First-principles data

crystal  symmetry  method  resistivity times mean free path along worst axis [×10⁻¹⁶ Ω m²]
Ba3 Co1 F1 N2  P4/mmm, No. 123  DFT (r2SCAN)  195